Calculated properties

* Mo$_2$VTe$_6$ (space group C2/m): r2SCAN+rVV10 V 3d orbital occupancy per atom 3.8, vanadium 3d band centre (filled states only, Fermi level at zero) -1.32 eV, Mo 4d orbital occupancy per atom 5.4, molybdenum 4d band centre (filled states only, Fermi level at zero) -2.52 eV, Te 5s orbital occupancy per atom 1.8, tellurium 5s band centre (filled states only, Fermi level at zero) -11.27 eV
* zinc-blende ZnS (space group F-43m): r2SCAN cohesion energy 3.18 eV per atom; vs experimental value: cohesive energy 3.17 eV per atom (sphalerite)
* CuReF6 (space group Cc): r2SCAN local magnetic moment on Cu -0.62 μ_B, local magnetic moment on Re 1.31 μ_B
* amorphous Zr65Au13Ni12Si10: r2SCAN (remark: a learned potential made the glass; this method failed its lab check) thermal conductivity κ at 600 K 8.82 W/mK
* Mo$_6$KS$_8$ (space group R-3): r2SCAN saturation magnetisation μ_0M_s 0.053 T, DOS spin polarization at E$_F$ 39 %
* CaRu6P4 (space group P-6m2): r2SCAN unscreened Drude plasma frequency ħω_p 3.21 eV, minimum Drude plasma frequency over polarization directions 2.68 eV, lowest plasmon energy ħω_pl 21.47 eV, solar absorptivity of the opaque material 44 %, T$_{vis}$ of a 10 nm film 24 %, width of the energy range where the principal components of Re ε differ in sign 0.00 eV
* full-Heusler MnCo$_2$Si: r2SCAN largest site-resolved magnetic moment 3.08 μ_B, saturation magnetisation μ_0M_s 1.34 T, modulus of the electron spin polarization P(E$_F$) 100 %, lowest energy among non-FM spin configurations, referenced to FM 182 meV per magnetic atom; vs experimental value: ordered moment 3.6 μB (L21, for Mn), saturation magnetisation 1.282 T (bulk)
* Yb2Pt (space group Pnma): r2SCAN reflectance at a wavelength of 450 nm 55 %, reflectance at a wavelength of 550 nm 60 %, reflectance at a wavelength of 633 nm 56 %, reflectance at a wavelength of 650 nm 56 %
* Co$_2$Fe (space group I4/mmm): r2SCAN G 120 GPa, Young's modulus 300 GPa, Poisson's coefficient ν 0.25, crystallographic density D$_x$ 8.55 g/cc, bulk modulus under hydrostatic loading 200 GPa, universal elastic anisotropy (A$_U$) 0.53
* IrZrLa (space group P4/nmm): r2SCAN reflectance at a wavelength of 450 nm 45 %, reflectance at a wavelength of 550 nm 43 %, reflectance at a wavelength of 633 nm 51 %, reflectance at a wavelength of 650 nm 51 %
* VFeSe$_2$ (space group P-4m2): r2SCAN+rVV10 average interband ε₂ between 800 and 2500 nm 7.1
* Ga$_2$Sr$_3$Ba (space group Pmc2$_1$): r2SCAN N(E$_F$) 0.55 per eV per atom